DFT results

crystal	space group	theory	remark	B/G	longitudinal sound velocity [km/s]	transverse speed of sound [km/s]	Debye velocity [km/s]	Debye temperature θ<sub>D</sub> [K]	amorphous limit of the lattice thermal conductivity [W/m-K]
MoNbSi<sub>4</sub>	No. 3	DFT (r2SCAN)	metallic, and in good metals electrons carry most of the heat	1.26	8.30	5.15	5.67	702	1.8